Calculated properties

## monoclinic Hf2Sc3YN6 [C2/m, no. 12]
r2SCAN results
visible light transmission (VLT) through a 10 nm film: 95 %
hyperbolic window width: 0.00 eV
absorptive part ε_2 of the interband dielectric function averaged from 800 to 2500 nm: 2.4

## monoclinic LaRaBr4 [C2/c, no. 15]
r2SCAN+rVV10 results
visible light transmission (VLT) through a 10 nm film: 87 %
hyperbolic window width: 0.77 eV
absorptive part ε_2 of the interband dielectric function averaged from 800 to 2500 nm: 0.51